KFeH4P4O14 (space group P-1, #2) by r2SCAN+U+rVV10 -> D_calc 2.76 g/cm3, energy relative to competing phases -14 meV/atom
BaMg2La (space group Fm-3m) by GGA-PBEsol -> D_calc 3.974 g/cm3, mean nearest-neighbour distance 3.532 Å, lattice parameter along the a axis 8.158 Å, mean Ba-site bond distance (CN = 8) 3.532 Å
HfAu2 (space group I4/mmm, #139) by r²SCAN -> D_calc 17.27 g/cm3, energy relative to competing phases -40 meV/atom, cohesion energy 5.00 eV/atom, total DOS at the Fermi energy 0.37 per eV per atom
Ti2Co3Sn2 (space group R3m) by r²SCAN -> D_calc 7.98 g/cm3, energy relative to competing phases 23 meV/atom, cohesion energy 4.64 eV/atom, total DOS at the Fermi energy 0.67 per eV per atom
Si2Te3 (space group P-31m, #162) by r2SCAN+rVV10 -> D_calc 5.15 g/cm3, energy relative to competing phases 97 meV/atom, cohesion energy 3.43 eV/atom, total DOS at the Fermi energy 0.41 per eV per atom [expt.: Si2Te3 (P-31c): density = 4.39 g/cm³]
amorphous Ta77Y23 oxide by r2SCAN+rVV10 (remark: a learned potential made the glass) -> material density 7.46 g/cm3
Zr0.82Y0.18O1.91 glass by r2SCAN+rVV10 (remark: a learned potential made the glass) -> material density 5.462 g/cm3, elastic modulus 134.893 GPa, mean cationic coordination number ⟨CN⟩ 6.564, average bond distance 2.162 Å, formation energy E_f -3.712 eV/atom
MgTe2 (space group Pbca, #61) by r2SCAN+rVV10 -> D_calc 5.24 g/cm3, energy relative to competing phases 24 meV/atom, cohesion energy 2.97 eV/atom
UV(BO3)2 (space group R-3, #148) by r2SCAN+U -> D_calc 6.10 g/cm3
Cu3TiSe4 (space group P-43m, #215) by r²SCAN -> D_calc 5.16 g/cm3, energy relative to competing phases -17 meV/atom, cohesion energy 3.95 eV/atom, total DOS at the Fermi energy 1.10 per eV per atom
CuInSeS (space group P-4, #81), m/n superlattice, m = 2, n = 2 by r²SCAN -> D_calc 5.263 g/cm3, mean nearest-neighbour distance 2.391 Å, lattice parameter along the a axis 5.661 Å, cell parameter along the c axis 11.40 Å, Se–neighbour distance averaged over the 4 closest atoms 2.517 Å, S–neighbour distance averaged over the 4 closest atoms 2.408 Å
CaScTi(PO4)3 (space group R3c, #161) by r2SCAN+U -> D_calc 2.91 g/cm3, energy relative to competing phases 17 meV/atom
CaCu3HfTc3O12 (space group R-3) by r2SCAN+U -> D_calc 6.87 g/cm3, energy relative to competing phases 23 meV/atom
BaCuBSe3 (space group C2/m, #12) by r2SCAN+rVV10 -> D_calc 5.13 g/cm3
CuTaO3 (space group R-3, #148) by r²SCAN -> D_calc 8.40 g/cm3, energy relative to competing phases 146 meV/atom, cohesion energy 6.25 eV/atom
CuSi2P3 (space group Cc, #9) by r²SCAN -> D_calc 3.30 g/cm3, energy relative to competing phases -100 meV/atom, cohesion energy 4.17 eV/atom
δ-TiH2 by r²SCAN (remark: elastically unstable) -> D_calc 3.88 g/cm3 [expt.: density = 3.75 g/cm³ (fcc)]
TeF4 (space group C2221), no spin by r2SCAN+rVV10 -> D_calc 4.62 g/cm3, cohesion energy 3.46 eV/atom [expt.: TeF4 (P212121): density = 4.21 g/cm³]
Ba7CrNb4V4O24 (space group C2, #5) by HSE -> D_calc 6.23 g/cm3, energy relative to competing phases 46 meV/atom
Li3Zr3Rh3Sn2Si (space group Imm2, #44) by r2SCAN+rVV10 -> D_calc 7.57 g/cm3, energy relative to competing phases 33 meV/atom, cohesion energy 5.16 eV/atom
Ba3Sb2O8 (space group R-3m) by r²SCAN -> D_calc 5.69 g/cm3, energy relative to competing phases 60 meV/atom, cohesion energy 4.91 eV/atom
Ag2GeTeS2 (space group Imm2, #44) by r2SCAN+rVV10 -> D_calc 5.35 g/cm3, energy relative to competing phases 37 meV/atom, cohesion energy 3.38 eV/atom
ordered Sr0.5Ca0.5Au3 (space group Pm-3, #200) by r²SCAN (remark: elastically unstable) -> D_calc 12.8 g/cm3
LuAgMgTe3 (space group P3m1, #156) by r²SCAN -> D_calc 5.94 g/cm3, energy relative to competing phases 55 meV/atom, cohesion energy 3.59 eV/atom